Computed values

Compound & Space group & Theory & Result \\
\hline
YScIr & Pnma & r²SCAN & electric field gradient Vzz at Y -1.09 ×10²¹ V/m²; Y-site field-gradient asymmetry parameter 0.53; electric field gradient Vzz at Sc 1.15 ×10²¹ V/m²; Sc-site field-gradient asymmetry parameter 0.80; Sc quadrupolar coupling constant CQ (absolute value) 6.11 MHz; highest zero-field quadrupole resonance frequency of the Sc nuclei 1.22 MHz \\
K2AgBi & Cmcm & r2SCAN+rVV10 & average on-site IFC (K) 24 N/m; average on-site IFC (Ag) 53 N/m; average on-site IFC (Bi) 77 N/m \\